We ran r2SCAN on Sc₃C₄ (P4/mnc) and found that its computed band gap is 0.0 eV. We ran r2SCAN on Sc3CrGa3Ge2 (P-62m) and found that its dNN(Ga–Ge) is 2.59 angstrom, its dNN(Cr–Ga) is 2.60 angstrom and its dNN(Sc–Cr) is 2.81 angstrom.